rhombohedral AgFeO$_6$Sr$_2$ (space group #148); AM05; unit-cell volume (hexagonal axes) 362.4 Å³; number of atoms in the cell 30
Pr9Ga4 (space group I4/m); r²SCAN; unit-cell volume (26 atoms) 776.4 Å³; volume per atom 29.86 Å³
monoclinic Er$_2$Li$_7$V$_3$ (space group #10); GGA-PBE; unit-cell volume 237.6 Å³; number of formula units Z 1
Pd5SnBi (space group P4/mmm); r²SCAN; unit-cell volume (7 atoms) 125.9 Å³
trigonal Ge$_3$I$_2$Sb$_2$Te$_5$ (space group #164); r2SCAN+D4; unit-cell volume 382.1 Å³; number of atoms in the cell 12
rhombohedral AsHfMg$_2$O$_6$ (space group #146); SevenNet-0 (machine-learned potential); unit-cell volume (hexagonal axes) 352.3 Å³; number of atoms in the cell 30
rhombohedral ordered AlTe$_{0.5}$Se$_{0.5}$ (space group #160); PET-OMat-S+D3(BJ) (machine-learned potential); unit-cell volume (hexagonal axes, 12 atoms) 328.4 Å³
monoclinic CuGaSeTe (space group #9); PET-OMAD-S (machine-learned potential); unit-cell volume 385.1 Å³; number of formula units Z 4
monoclinic NaSe$_6$V$_3$ (space group #8); r²SCAN; unit-cell volume (20 atoms) 475.2 Å³
Fe5Ga (space group Cmmm); r²SCAN; unit-cell volume (12 atoms) 145.1 Å³
cubic Al$_8$IrRh$_7$ (space group #221); r²SCAN; unit-cell volume (Z = 1) 211.7 Å³; volume per atom 13.23 Å³
RbAu3SnSi2Te6 (space group P3); r2SCAN+rVV10; unit-cell volume 418.5 Å³; number of atoms in the cell 13; volume per atom 32.19 Å³